DFT results

Calculations on C18H10Cl2O2S2 (P-1, #2) with r²SCAN+rVV10 yield an energy above hull (E_hull) of 218 meV atom⁻¹, an atomization energy per atom of 5.30 eV/atom and a volumetric mass density of 1.77 g/cm^3.
Calculations on conduction-band electrons in LiC5H3O2N4·2H2O (P1, #1) with r²SCAN + spin-orbit coupling yield an absolute Seebeck coefficient S(T = 900 K) at doping level N = 1e+18 cm⁻³ of -741 μV K⁻¹, an absolute Seebeck coefficient S(T = 900 K) at doping level N = 1e+19 cm⁻³ of -543 μV K⁻¹, an absolute Seebeck coefficient S(T = 900 K) at doping level N = 1e+20 cm⁻³ of -345 μV K⁻¹ and an absolute Seebeck coefficient S(T = 900 K) at doping level N = 1e+21 cm⁻³ of -149 μV K⁻¹.